We ran r2SCAN+rVV10 on NaLuTe2 [P-3m1] and found that its convex hull distance ΔE_hull is 10 meV per atom, its cohesive energy is 4.16 eV/atom, its crystal density is 6.23 g cm⁻³ and its formation energy E_f calculated with spin–orbit coupling (SOC) is -1.471 eV/atom. We ran r2SCAN on NiPd2As4 [C2/m] and found that its dNN(Ni–As) is 2.37 angstrom and its dNN(Pd–As) is 2.48 angstrom. When SrCaB5O9Cl·H2O [P1] is calculated with HSE06, the calculated smallest direct band-gap energy Eg,dir is 7.31 eV and the calculated band-gap energy (incl. SOC) is 7.15 eV. We ran r2SCAN+rVV10 on SrCaAu2Bi2 [P-3m1] and found that its worst-axis ρ0λ is 577 ×10⁻¹⁶ Ω m². When Y5PdSe4 [C2/m] is calculated with r2SCAN, the per-atom electron population of the occupied Y(4d) states is 2.1, the per-atom electron population of the occupied Pd(4d) states is 9.2, the DOS-weighted average of E − EF over occupied Pd 4d states is -3.62 eV, the per-atom electron population of the occupied Se(4p) states is 4.6 and the DOS-weighted average of E − EF over occupied Se 4p states is -4.92 eV. When HfZrMoCu [F-43m] is calculated with r2SCAN, the unscreened Drude plasma frequency ħω_p is 4.65 eV, the lowest plasmon energy is 13.32 eV, the LSPR quality factor −ε′/ε″ (λ = 633 nm) is 0.33, the solar absorptance of an opaque sample is 37 %, the luminous transmittance of a 10 nm thick film is 23 % and the absorptive part ε2 of the interband dielectric function averaged from 800 to 2500 nm is 51. When the TaS2/1L-MoS2 contact is calculated with r2SCAN+rVV10, the rigid work of separation is 0.301 J m⁻², the interface distance d is 3.31 angstrom, the WF of the contact is 6.14 eV and the ΔE_vac on adding the sheet is -0.191 eV. We ran r2SCAN on Heusler LuAu2In and found that its Lu 5d contribution to N(EF) in states per eV per Lu atom is 0.69, its Lu 4f contribution to N(EF) in states per eV per Lu atom is 0.001, its Au 5d contribution to N(EF) in states per eV per Au atom is 0.088, its In 5s contribution to N(EF) in states per eV per In atom is 0.041 and its In 5p contribution to N(EF) in states per eV per In atom is 0.44. When Sn2O3 [P21/c] (ion: O, by: vacancy, directions: 1) is calculated with r2SCAN (on a learned potential's structures, which DFT didn't relax again where its forces were small, with any size correction from that potential's own relaxations), the Em(V_O) along the lowest-barrier path is 0.90 eV. When amorphous Ag24Sb13Si10Se53 is calculated with r2SCAN+rVV10 (remark: a learned potential made the glass; this method failed its lab check; its conductivities tend to be low), the Allen–Feldman (AF) thermal conductivity at T = 300 K is 0.184 W/m-K and the α(300 K) is 0.121 mm²/s. We ran r2SCAN on Cd3S2Se [Immm] (at 1 GPa) and found that its lowest zone-centre optic mode frequency (negative when imaginary) is 63.94 1/cm. When AgNi [P4/mmm] is calculated with EAM (force field), the VRH shear modulus G is 37.52 GPa, the Young's modulus (Voigt–Reuss–Hill average) is 102.5 GPa, the second-order elastic constant C11 is 188.4 GPa, the second-order elastic constant C12 is 80.05 GPa, the second-order elastic constant C13 is 115.0 GPa and the second-order elastic constant C33 is 147.2 GPa. We ran r2SCAN+rVV10 on Cs5Rb3Br8 [R-3m] and found that its dNN(Rb–Br) is 3.47 angstrom and its dNN(Cs–Br) is 3.54 angstrom. When Ba3Si6O9N4 [P3] is calculated with r2SCAN (remark: signs depend on the cell's orientation), the piezoelectric coefficient d11 is 0.3 pC/N, the piezoelectric coefficient d14 is 0.2 pC/N, the piezoelectric coefficient d15 is 4.2 pC/N, the piezoelectric coefficient d22 is -0.1 pC/N, the piezoelectric coefficient d31 is 0.4 pC/N and the piezoelectric coefficient d33 is -2.2 pC/N. We ran r2SCAN+rVV10 on VO(AsO4) [P21/c] (remark: without LO-TO splitting) and found that its top zone-centre optical mode is 1109 1/cm. When VCoPd6 [P4/mmm] is calculated with r2SCAN, the per-atom electron population of the occupied V(3d) states is 3.7, the DOS-weighted average of E − EF over occupied V 3d states is -2.10 eV, the per-atom electron population of the occupied Co(3d) states is 7.5, the DOS-weighted average of E − EF over occupied Co 3d states is -2.55 eV, the per-atom electron population of the occupied Pd(4d) states is 9.3 and the DOS-weighted average of E − EF over occupied Pd 4d states is -2.96 eV. When CsBa12O12 [Fmmm] is calculated with r2SCAN+rVV10, the K0 is 28 GPa. We ran PBEsol on the β-YAl3 (0001) surface and found that its surface energy γ is 1.36 J m⁻². We ran r2SCAN on Sc6AlAs2Se3 [C2/m] and found that its absorptive part ε2 of the interband dielectric function averaged from 800 to 2500 nm is 16. We ran r2SCAN+rVV10 shifted to the HSE06 gap on TlNpCl5 [C2/c] and found that its refractive index extrapolated to infinite wavelength is 1.89, its clamped-ion dielectric permittivity ε(∞) is 3.55, its refractive index at a wavelength of 589 nm is 1.93, its long-wavelength Δn is 0.086, its birefringence at a wavelength of 589 nm is 0.099 and its V-number is 26. We ran r2SCAN+U on KMn2FeO6 [C2/m] (remark: the magnetic order is undecided) and found that its largest atomic magnetic moment is 3.96 μ_B, its Js is 0.08 T and its E(lowest non-FM order) − E(FM) is -40 meV per magnetic atom. We ran LDA on HgGa2Se4 [P-42m] and found that its E_f is -0.48 eV/atom. When amorphous Si60Ba29Zr11 oxynitride with 19% N is calculated with r2SCAN with HSE06's shift (remark: a learned potential made the glass), the calculated optical band gap Eg from the Tauc plot is 4.667 eV and the refractive index (633 nm) is 1.764. We ran HSE06 on Cr2Am(P2O7)2 [P-1] and found that its size of the largest magnetic moment inside any americium atomic sphere is 6.50 μ_B and its size of the largest magnetic moment inside any chromium atomic sphere is 2.45 μ_B.